{"compound": "In2NiLa", "space_group": "Cmcm", "method": "r2SCAN meta-GGA", "imaginary part of the dielectric constant due to interband transitions at 0.5 eV": 49, "imaginary part of the dielectric constant due to interband transitions at 0.75 eV": 33, "imaginary part of the dielectric constant due to interband transitions at 1 eV": 33, "imaginary part of the dielectric constant due to interband transitions at 1.25 eV": 30, "imaginary part of the dielectric constant due to interband transitions at 1.5 eV": 26, "imaginary part of the dielectric constant due to interband transitions at 2 eV": 20}
{"compound": "Cu4PaSi3", "space_group": "P4/mmm", "method": "r2SCAN meta-GGA", "formation energy [eV atom⁻¹]": -0.31}
{"compound": "BiAgSr2", "space_group": "Fm-3m", "system": "hole-type charge carriers", "method": "HSE06 with spin–orbit coupling", "Seebeck coefficient α for a doping density of 1e+18/cm³ at room temperature [μV/K]": -8, "Seebeck coefficient α for a doping density of 1e+19/cm³ at room temperature [μV/K]": 105, "Seebeck coefficient α for a doping density of 1e+20/cm³ at room temperature [μV/K]": 74, "Seebeck coefficient α for a doping density of 1e+21/cm³ at room temperature [μV/K]": 35}
{"compound": "orthorhombic lanthanum rhodate", "method": "r²SCANh", "formation energy [eV atom⁻¹]": -2.44}